DFT-r2SCAN predicts that Y3Co7Cu2 in R-3m has a density of states at the Fermi energy of 0.47 per eV per atom.
DFT-r2SCAN gives BaNi2Rh in Pmmn an energy width ΔE of the hyperbolic window of 0.00 eV and an average interband ε₂ between 800 and 2500 nm of 38.
DD-PBE0 gives Pb2AlNbO6 in P4/mmm a theoretical bandgap of 1.9 eV.
DFT-HSE06 gives P on C's site next to interstitial N in 4H-SiC in P63mc a spin magnetic moment in the +2 charge state of 0 μ_B and a spin magnetic moment in the 0 charge state of 0 μ_B.